Calculated properties

Crystal	Symmetry	System	Theory	Remark	Result
CuCo3La2Ge4	P-4m2	-	r2SCAN+DMFT at 600 K with a fixed double counting, paramagnetic	-	E_g (DMFT, paramagnetic) 0.0 eV; largest equal-time local moment along one axis in DMFT 1.50 Bohr magnetons; max. long-lived local moment m_z (DMFT, PM phase) 0.66 Bohr magnetons
FeF5	I4_1md	-	a study of an altermagnet's splitting in HSE06 (with r2SCAN+U's k-mesh correction)	from a coarse k-mesh	average altermagnetic spin splitting (HSE06) 0.026 eV
Co7Ti4Ge6	Im-3m	Ga at the Ge position (Ga_Ge), substituted fraction x = 1/12	DFT (r2SCAN)	-	mean density of states in a window of roughly ±0.4 eV centred on E_F 0.666 states/eV per atom
LaHo3S6	P21/m	-	hybrid DFT (HSE06)	-	ε_∞ 5.97; real part of the refractive index 2.44; optical anisotropy Δn 0.038; sub-gap reflectivity R 0.176; electronic dipole polarizability 35.3 Å³ per formula unit
Y4Ga3Sn	Imm2	-	DFT (r2SCAN)	-	charge-current spin polarization P_j 12 %
BiIrSb	P2_1/c	-	DFT (r2SCAN)	-	Ir 5d orbital occupancy per atom 8.1; E_F-referenced center of mass of the occupied Ir 5d partial DOS -3.01 eV; Bi 6s orbital occupancy per atom 1.8; E_F-referenced center of mass of the occupied Bi 6s partial DOS -11.09 eV; Bi 6p orbital occupancy per atom 3.1; E_F-referenced center of mass of the occupied Bi 6p partial DOS -3.08 eV
Zn2NaK7O6	P-1	-	DFT (r2SCAN)	-	energy above the convex hull 0.0 meV/atom; atomization energy per atom 3.10 eV/atom; mass density 2.92 g cm⁻³
PbBi3Te6	R-3m	-	r2SCAN+rVV10	-	bulk modulus B_0 33 GPa
Cd2Ge2As3P	C2	-	r2SCAN+rVV10 shifted to the HSE06 gap	-	long-wavelength index of refraction 3.48; ε_∞ 12.1; refractive index at 589 nm 4.61; birefringence Δn at long wavelengths 0.058; birefringence at a wavelength of 589 nm 0.288; direct absorption onset at α = 1 μm⁻¹ 1.05 eV
ZrPt7Si2	I4/mmm	-	DFT (r2SCAN)	-	formation enthalpy -0.94 eV/atom
amorphous Zn0.74In0.13W0.13O1.325	-	-	r2SCAN+rVV10	a learned potential made the glass; this method failed its lab check; its conductivities tend to be low	harmonic Allen-Feldman heat conductivity at 300 K 0.683 W/m-K; thermal diffusivity (300 K) 0.265 mm²/s
Pd2ZrSi2	I4/mmm	-	DFT (r2SCAN)	metallic, and in good metals electrons carry most of the heat	electron thermal conductivity k_e at 300 K (WF law) 35 W/m-K; bulk-to-shear modulus ratio 2.75; speed of sound (longitudinal) 5.82 km/s; shear wave velocity 2.88 km/s; average acoustic velocity 3.23 km/s; θ_D 383 K; minimal lattice thermal conductivity (k_min) 1.0 W/m-K
ErS2	P4/nmm	-	r2SCAN+SOC	The undoped crystal's own electrons and holes change the coefficient by 10 μV/K or more up to 10²⁰ per cm³ at 300 K, up to 10²¹ at 600 K and up to 10²¹ at 900 K, and the second set's often at heavier doping and lower temperature too. Those values hang on the overlap, and on giving electrons and holes the same relaxation time. r2SCAN can close a real gap	intrinsic σ/τ at 300 K 630 ×10¹⁸ per Ω m s; intrinsic σ/τ at 600 K 630 ×10¹⁸ per Ω m s; intrinsic σ/τ at 900 K 630 ×10¹⁸ per Ω m s
Mo5Nb	Cmmm	-	DFT (r2SCAN)	-	44 component of the elastic stiffness tensor in Voigt notation 92.3 GPa; 55 component of the elastic stiffness tensor in Voigt notation 156 GPa; 66 component of the elastic stiffness tensor in Voigt notation 92.9 GPa
K4Sn3Se8	Ccce	-	r2SCAN+rVV10	-	K 3p orbital occupancy per atom 6.0; potassium 3p band centre (filled states only, valence band top at zero) -13.07 eV; Sn 5s orbital occupancy per atom 1.3; tin 5s band centre (filled states only, valence band top at zero) -7.45 eV; Sn 5p orbital occupancy per atom 2.0; Se 4p orbital occupancy per atom 4.7
In7NAs6	R3m	+0.8% (0001) biaxial strain	DFT (r2SCAN)	-	lattice strain perpendicular to the (0001) planes -0.491 %
TaSSe	R3m	sheet, thickness 1 layer	r2SCAN+D3(BJ)	-	cleavage energy E_cl 0.44 J/m²
Al13Mn2	P-1	(010) facet, top layer Al, then MnAl2	DFT (r2SCAN)	-	sphere-integrated magnetic moment of the topmost manganese atoms 2.91 Bohr magnetons
ScRb2Si4O10F	I4/m	-	hybrid DFT (HSE06)	-	computed smallest direct band-gap energy E_g,dir 6.67 eV; computed band gap with SOC 6.61 eV
ordered Hf2.5Zr0.5C2	C2/m	-	DFT (r2SCAN)	-	Hf 5d orbital occupancy per atom 2.8; Zr 4d orbital occupancy per atom 2.8; C 2p orbital occupancy per atom 3.3; E_F-referenced center of mass of the occupied C 2p partial DOS -3.38 eV
PtTi3O	Cmcm	-	DFT (r2SCAN)	-	density of states at the Fermi level 0.70 per eV per atom
amorphous Nb61Zr39 oxide	-	-	r2SCAN+rVV10	a learned potential made the glass	harmonic specific heat at 500 K 0.565 J/(g K); harmonic specific heat at 600 K 0.585 J/(g K)
fluoroperovskite CaTlF3	-	-	SevenNet-l3i5 (machine-learned potential)	-	mean atomic volume 18.4 Å³/atom
Ta5Si3N	P6_3/mcm	-	DFT (r2SCAN)	-	mean atomic volume 14.3 Å³/atom
K5CrO4F2	Amm2	-	hybrid DFT (HSE06)	-	computed smallest direct band-gap energy E_g,dir 2.60 eV
RhCd2F8	C2/m	-	hybrid DFT (HSE06)	-	size of the largest magnetic moment inside any rhodium atomic sphere 0.60 Bohr magnetons
Ir3Rh12Ni	P4/mmm	-	DFT (r2SCAN)	-	spontaneous magnetization 0.11 T; spin polarization of the density of states at the Fermi level -3 %
Ba2OSe	Pmn2_1	-	r2SCAN+rVV10	-	44 component of the elastic stiffness tensor in Voigt notation 16.0 GPa; 55 component of the elastic stiffness tensor in Voigt notation 14.5 GPa; 66 component of the elastic stiffness tensor in Voigt notation 21.5 GPa
Ni3Se4O10Cl2	C2/m	(010) facet, top layer 3 O, then Ni, from the bulk band edges	hybrid DFT (HSE06)	-	surface electron affinity (EA) 2.86 eV
In3RuSc3Si2	P-62m	-	DFT (r2SCAN)	-	density of states at the Fermi level 0.31 per eV per atom
MgB7 (magnesium heptaboride)	Imma	Ni at the B position (Ni_B)	the study of a defect (r2SCAN, against HSE06's band edges)	-	defect formation energy (DFE) with E_F at the center of the band gap, under defect-favoring growth conditions 2.91 eV
Au2NiTa	P4mm	-	DFT (r2SCAN)	-	orbital-resolved DOS at E_F for Ta 5d (eV⁻¹ per Ta atom) 0.98; orbital-resolved DOS at E_F for Ni 3d (eV⁻¹ per Ni atom) 0.68; orbital-resolved DOS at E_F for Au 5d (eV⁻¹ per Au atom) 0.12